First-principles data

Q: What does r2SCAN fit to orders, mean field give for CrThTe3 (space group No. 62)?
A: The mean-field Curie temperature by the fit to orders is 214 K.